1. monoclinic CdCe2Na3S6 [C2/m]: DFT (r2SCAN) hull distance 12 meV/atom, cohesive energy per atom 4.22 eV/atom, Fermi-level density of states 0.89 per eV per atom, Sommerfeld parameter γ from the bare DOS at EF 25.1 mJ/(mol K²), mass per unit volume 3.89 g/cm3
2. orthorhombic RhCo [Pmma]: DFT (r2SCAN) hull distance 32 meV/atom, cohesive energy per atom 5.08 eV/atom, Fermi-level density of states 0.75 per eV per atom, Sommerfeld parameter γ from the bare DOS at EF 3.54 mJ/(mol K²), mass per unit volume 10.69 g/cm3